crystal, space group, functional, result
Fe2Am2O3Se2, "I4/mmm, no. 139", r²SCAN, d_NN(Fe–O) 1.99 Å; d_NN(Am–O) 2.33 Å; d_NN(Fe–Se) 2.70 Å
alpha-ZrSi, Pnma, r²SCAN, shortest Si–Si bond length 2.47 Å; d_NN(Zr–Si) 2.74 Å
CaMn2P2, "I4/mmm, no. 139", r²SCAN, d_NN(Mn–P) 2.40 Å; d_NN(Ca–P) 3.19 Å
Cs5KI6, "C2/m, no. 12", r2SCAN+rVV10, d_NN(K–I) 3.60 Å; d_NN(Cs–I) 3.79 Å
BaAgN, "C2/m, no. 12", r2SCAN+rVV10, shortest N–N bond length 1.25 Å; shortest Ag–Ag bond length 2.65 Å; d_NN(Ba–N) 2.67 Å
CsLi2LaI6, "R-3, no. 148", r2SCAN+rVV10, d_NN(Li–I) 3.00 Å; d_NN(La–I) 3.16 Å; d_NN(Cs–I) 3.81 Å
Sr2Zn5Al3, "P-4m2, no. 115", r²SCAN, shortest Zn–Zn bond length 2.55 Å; d_NN(Zn–Al) 2.58 Å; shortest Al–Al bond length 2.65 Å; d_NN(Sr–Al) 3.36 Å
MnSc2VO6, P1, r2SCAN+U, d_NN(V–O) 1.81 Å; d_NN(Sc–O) 2.03 Å; d_NN(Mn–O) 2.05 Å
CsKCuAs, P21/m, r2SCAN+rVV10, d_NN(Cu–As) 2.32 Å; d_NN(K–As) 3.33 Å; d_NN(Cs–Cu) 3.54 Å
Ta6MnGa2, "P-62m, no. 189", r²SCAN, d_NN(Ta–Mn) 2.47 Å; d_NN(Ta–Ga) 2.74 Å
Ce2Cr2Si2C, "C2/m, no. 12", r²SCAN, d_NN(Cr–C) 1.92 Å; d_NN(Cr–Si) 2.50 Å; d_NN(Ce–C) 2.69 Å
CaYCu2, "Amm2, no. 38", r²SCAN, shortest Cu–Cu bond length 2.56 Å; d_NN(Y–Cu) 2.89 Å; d_NN(Ca–Cu) 2.98 Å
Hf2NbZn6, "P6/mmm, no. 191", r²SCAN, shortest Zn–Zn bond length 2.44 Å; d_NN(Nb–Zn) 2.88 Å; d_NN(Hf–Zn) 2.90 Å
CeP5O14, P1, r2SCAN+U, d_NN(P–O) 1.46 Å; d_NN(Ce–O) 2.40 Å
PbAc3Ga5O14, "P321, no. 150", r²SCAN, d_NN(Ga–O) 1.81 Å; d_NN(Pb–O) 2.17 Å; d_NN(Ac–O) 2.53 Å
K2Y2PuS6, C2/m, r2SCAN+rVV10, d_NN(Pu–S) 2.69 Å; d_NN(Y–S) 2.73 Å; d_NN(K–S) 3.19 Å
La7Al, Fm-3m, r²SCAN, d_NN(La–Al) 3.61 Å; shortest La–La bond length 3.61 Å
Mg14ZnFeO16, "P4/mmm, no. 123", r2SCAN+U, d_NN(Mg–O) 2.06 Å; d_NN(Fe–O) 2.10 Å; d_NN(Zn–O) 2.10 Å
NbTe5, "Cmcm, no. 63", r2SCAN+rVV10, shortest Te–Te bond length 2.70 Å; d_NN(Nb–Te) 2.87 Å
ReIr3, "P63/mmc, no. 194", r²SCAN, d_NN(Re–Ir) 2.69 Å
LiPtF5, C2/c, r²SCAN, d_NN(Li–F) 1.85 Å; d_NN(Pt–F) 1.93 Å
Y2NiIrGa4, "Amm2, no. 38", r²SCAN, d_NN(Ni–Ga) 2.48 Å; d_NN(Ir–Ga) 2.57 Å; d_NN(Y–Ni) 2.88 Å; d_NN(Y–Ir) 2.90 Å
MgWRh6, "P4/mmm, no. 123", r²SCAN, shortest Rh–Rh bond length 2.66 Å; d_NN(W–Rh) 2.68 Å; d_NN(Mg–Rh) 2.72 Å
Co2VGa, "P4/mmm, no. 123", r²SCAN, d_NN(Co–V) 2.45 Å; d_NN(Co–Ga) 2.52 Å
Sc8As3Se4S, "R-3m, no. 166", r²SCAN, d_NN(Sc–S) 2.64 Å; d_NN(Sc–As) 2.67 Å; d_NN(Sc–Se) 2.78 Å
LaCo2, "R3m, no. 160", r²SCAN, shortest Co–Co bond length 2.47 Å; d_NN(La–Co) 2.93 Å
Ta5Nb4W, "P4/mmm, no. 123", r²SCAN, d_NN(Ta–W) 2.80 Å; d_NN(Ta–Nb) 2.85 Å
Heusler Ru2FeSn, -, r²SCAN, d_NN(Ru–Fe) 2.68 Å; d_NN(Ru–Sn) 2.68 Å
H5IO6, "P21/c, no. 14", r2SCAN+rVV10, d_NN(H–O) 0.99 Å; d_NN(I–O) 1.80 Å
C6H8CdClO3P, "C2/c, no. 15", r2SCAN+rVV10, d_NN(H–Cl) 2.25 Å
Ti3TaAl2, "P-3m1, no. 164", r²SCAN, d_NN(Ti–Al) 2.64 Å; d_NN(Ti–Ta) 2.74 Å
Ta3Nb3W2, "Pmmm, no. 47", r²SCAN, shortest Nb–Nb bond length 2.81 Å; d_NN(Ta–Nb) 2.82 Å; d_NN(Ta–W) 2.82 Å